Calculated properties

We ran DFT-r2SCAN on cubic In2Ge2O7 and found that its net moment is 0.00 μB per atom.
We ran DFT-HSE06 on ThBa2O4 [Pbam] and found that its volume is 19.2 Å³ per atom.
When amorphous Hf72Al22Sc6 oxynitride with 6% N is calculated with r2SCAN with HSE06's shift (remark: a learned potential made the glass), the computed Tauc gap is 4.68 eV and the refractive index at 633 nm is 2.071.
We ran DFT-r2SCAN on Al4Ta2Y [I4/mmm] and found that its shear modulus is 90.0 GPa, its Young's modulus is 219 GPa, its Poisson ratio is 0.22, its density is 7.23 g/cm³, its hydrostatic bulk modulus is 129 GPa and its universal anisotropy index is 0.24.